Simulation summary

Compound; Symmetry; Functional; Result; observed
Na2CuCoF6; P21/c; r2SCAN+U; "conduction-band density-of-states effective mass 5.9 m0; effective density of states in the conduction band at 300 K 3.6e+20 cm⁻³; splitting between the lowest CB and the next like-spin CB 0.00 eV; separation between Ec↑ and Ec↓ 2.44 eV; hole effective mass 2.5 m0; hole density-of-states effective mass 2.6 m0"; -
orthorhombic AlCdSbS; Pca21; hybrid DFT (HSE06); "calculated minimum direct band gap 1.87 eV; calculated Eg (with SOC) 1.74 eV"; -
monoclinic CoSF; P2/m; DFT (r2SCAN); "conduction-band density-of-states effective mass 2.0 m0; effective density of states in the conduction band at 300 K 7.2e+19 cm⁻³; splitting between the lowest CB and the next like-spin CB 0.14 eV; hole effective mass 1.9 m0; hole density-of-states effective mass 5.3 m0; effective density of states in the valence band at 300 K 3e+20 cm⁻³"; -
cubic barium difluoride; Fm-3m; hybrid DFT (HSE06); calculated minimum direct band gap 8.82 eV; smallest direct gap = 11.0 eV (fluorite, single crystal, Γ15-Γ1 interband transition, above exciton peak, reflection spectra)